Simulation summary

Crystal & Symmetry & System & Method & Result \\
\hline
C18H16N4O2S & P1 & - & r2SCAN+rVV10 & density-of-states mass of conduction electrons 9.1 m₀; conduction band effective density of states N_c at 300 K 6.9e+20 per cm³; energy separation to the next conduction band 0.79 eV; hole eff. mass 4.5 m₀; valence-band density-of-states effective mass 6.2 m₀; effective density of states in the valence band at 300 K 3.9e+20 per cm³ \\
orthorhombic Al₂InGaAsSb₃ & Amm2 & - & HISS+SOC & calculated E_g (direct) 0.149 eV \\
tetragonal Cu₆TaVTe₈ & P-4m2 & - & r2SCAN+rVV10 & shear modulus 23.6 GPa; E 58.7 GPa; Poisson ratio (ν) 0.24; theoretical density 6.70 g/cm³; hydrostatic bulk modulus 37.7 GPa; universal anisotropic index 0.01 \\
orthorhombic Fe₃Co₃Ge₂ & Pmmm & - & r²SCAN & density of states at the Fermi energy 0.30 per eV per atom \\
monoclinic Y₂Pt₆Ge & C2/m & - & r²SCAN & main component V_zz of the EFG tensor at Y 2.45 ×10²¹ V/m²; EFG asymmetry parameter η at the Y site 0.05; main component V_zz of the EFG tensor at Ge -8.44 ×10²¹ V/m²; EFG asymmetry parameter η at the Ge site 0.20; modulus of the germanium nuclear quadrupole coupling e²Qq/h 40.0 MHz; maximum germanium nuclear quadrupole resonance (NQR) frequency 6.65 MHz \\
K3Bi3Ti4V2O18 & P2 & - & r²SCAN & shear modulus 41 GPa; E 102 GPa \\
CaAg2Au4Al & R-3m & - & r²SCAN & imaginary part of the dielectric constant due to interband transitions at 3 eV 6.1; imaginary part of the dielectric constant due to interband transitions at 5 eV 4.2 \\
monoclinic SnGe₄O₉ & C2 & (100)-oriented surface, top layer O, then Ge (out of GeO), O (out of GeO) and O & r²SCAN & change in distance of the outermost O atoms from the slab midplane on relaxation -0.80 angstrom \\